Computed values

r2SCAN meta-GGA gives Fe₄YSi₂ (Pnnm) a unit cell volume of 199.2 Å³ and a number of formula units Z of 2.
optPBE-vdW predicts that InMo₄GeC₂ (P-6m2) has a volume of the conventional unit cell (8 atoms) of 114.4 Å³ and a volume per atom of 14.30 Å³.
GGA-PBE gives VInMg₂O₆ (Cc) a volume of the conventional unit cell (Z = 4) of 493.6 Å³.
revTPSS gives TaLiN₂ (I-42d) a cell volume V of 206.9 Å³ and a number of atoms in the cell of 16.
HSE06 hybrid DFT gives Ag₃Zr₂ (P4/nmm) a cell volume of 194.1 Å³ and a number of formula units Z of 2.
GGA-PBEsol predicts that Cr (chromium) (Im-3m) has a volume of the conventional unit cell of 22.26 Å³ and a number of atoms in the cell of 2.
PET-OMat-S (machine-learned potential) gives MoGe₂ (molybdenum digermanide) (P6₂22) a unit cell volume of 139.0 Å³, a number of formula units Z of 3 and a volume per atom of 15.45 Å³.
r²SCAN0 predicts that B2 nickel monoaluminide (Pm-3m) has a unit-cell volume of 23.04 Å³ and a number of atoms in the cell of 2.
r²SCAN+rVV10 gives GaPd₃Ca₂ (R-3m) a volume of the conventional unit cell (hexagonal axes) of 332.7 Å³ and a number of formula units Z of 3.
r²SCAN+D3 gives CuBaB₂O₅ (C2) a cell volume V of 232.9 Å³ and a number of atoms in the cell of 18.
r²SCAN+rVV10 predicts that Pb₄Te₃Se (R3m) has a cell volume V (hexagonal axes) of 801.4 Å³ and a number of formula units Z of 3.
r²SCANh predicts that Nb₈Sn₇CaO₂₈ (C2) has a volume of the conventional unit cell (Z = 2) of 1243 Å³.
MACE-MPA-0+D3(BJ) (machine-learned potential) predicts that WMo₃Se₈ (R3m) has a cell volume V (hexagonal axes) of 733.2 Å³, a number of formula units Z of 3 and a volume per atom of 20.37 Å³.
GGA-PBEsol predicts that MoTi₃Ge₂ (P4/mmm) has a unit cell volume of 92.21 Å³ and a number of atoms in the cell of 6.
PBE+D3(BJ) predicts that InCuGeSe₄ (I-4) has a conventional cell volume of 352.3 Å³ and a number of formula units Z of 2.
r²SCAN+U predicts that MnCrO₄H₂ (Pc) has a unit cell volume of 129.0 Å³ and a number of atoms in the cell of 16.
r2SCAN meta-GGA gives Ga₃MnHf₅ (P6₃/mcm) a cell volume of 330.3 Å³ and a number of atoms in the cell of 18.
r2SCAN meta-GGA gives CuScS₂ (R-3m) a unit cell volume (hexagonal axes, Z = 3) of 260.8 Å³.
GGA-PBEsol predicts that ZnRuSr₂O₆ (C2/m) has a volume of the unit cell (Z = 2) of 241.3 Å³.
GGA-PBEsol predicts that Y4Ag2ZnAl (R-3m) has a conventional cell volume (hexagonal axes) of 549.2 Å³, a number of formula units Z of 3 and a volume per atom of 22.88 Å³.
PET-OMat-S (machine-learned potential) predicts that Si (silicon) (I-43m) has a volume of the conventional unit cell (46 atoms) of 1032 Å³.
PBE+D3(BJ) gives ordered Sb₂S₁.₅Se₁.₅ (Pmc2₁) a unit-cell volume (20 atoms) of 493.0 Å³.
PET-MAD-S 1.6 (machine-learned potential) predicts that rock-salt ZrN (Fm-3m) has a volume of the unit cell of 97.33 Å³ and a number of formula units Z of 4.
MS1 gives Cu₂Mg₂Ca (I4/mmm) a unit cell volume (10 atoms) of 207.2 Å³.